Sr4RhTaO8 in Cmmm, no. 65, rhodium vacancy defect; HSE06; (3-/2-) triple acceptor level above the valence band 0.96 eV; (3-/2-) triple acceptor level below the conduction band 2.54 eV